First-principles data

Calculations on CaCd2P2 [P-3m1, no. 164] with PBEsol yield a conventional cell volume of 108.7 Å³ and a number of formula units Z of 1.

Calculations on Cu2CdSiS2TeSe [P1] with HSE06 yield a conventional cell volume of 178.1 Å³ and a number of formula units Z of 1.

With LDA, we obtain for Li3Al2 [R-3m, no. 166] a conventional cell volume (hexagonal axes, Z = 3) of 228.0 Å³ and a volume per atom of 15.20 Å³.

Calculations on Dy2GeI2 [R-3m] with HSE06+D3 yield a conventional cell volume (hexagonal axes) of 458.1 Å³, a number of formula units Z of 3 and a volume per atom of 30.54 Å³.

With r2SCAN, we obtain for Ba4Ru3TaO12 [R-3m] a conventional cell volume (hexagonal axes, Z = 3) of 827.4 Å³.

With r2SCAN, we obtain for Ir2AuZn3 [P4/mmm, no. 123] a conventional cell volume of 85.00 Å³, a number of atoms in the cell of 6 and a volume per atom of 14.17 Å³.

Calculations on Rb3VO3S [R3c, no. 161] with r2SCAN+rVV10 yield a conventional cell volume (hexagonal axes) of 1138 Å³ and a number of atoms in the cell of 48.

With LDA, we obtain for Mg2Pb3 [R-3m, no. 166] a conventional cell volume (hexagonal axes, Z = 3) of 387.9 Å³.

With PBEsol, we obtain for Pd3Au2Al [Cmmm, no. 65] a conventional cell volume (24 atoms) of 364.0 Å³.

With PBEsol, we obtain for LiNbRhGa [F-43m, no. 216] a conventional cell volume of 222.9 Å³, a number of atoms in the cell of 16 and a volume per atom of 13.93 Å³.

With r2SCAN, we obtain for Hg3Te2F2 [I213] a conventional cell volume (Z = 4) of 722.1 Å³.

Calculations on FePd4 [I4/m] with MACE-MPA-0 (machine-learned potential) yield a conventional cell volume (10 atoms) of 148.8 Å³.

With PET-OMat-S (machine-learned potential), we obtain for MoNiCu2 [P4mm, no. 99] a conventional cell volume (4 atoms) of 50.12 Å³.

With PBEsol, we obtain for SnSi2O6 [C2] a conventional cell volume of 254.2 Å³, a number of atoms in the cell of 18 and a volume per atom of 14.12 Å³.

Calculations on Ba3Zn2As4 [C2/m] with r2SCAN yield a conventional cell volume of 506.9 Å³ and a number of formula units Z of 2.

Calculations on VMoN2 [P-6m2, no. 187] with PET-OMat-S (machine-learned potential) yield a conventional cell volume of 75.68 Å³ and a number of formula units Z of 2.